Task: estimate the r2SCAN result for Ge1 Sc1 Ta6 (P1̄, triclinic).
Answer: volume 18 Å3/atom

Q: What does WC give for B2 Ge3 P2 Si1 (C2, monoclinic)?
A: The volume is 16 Å3/atom.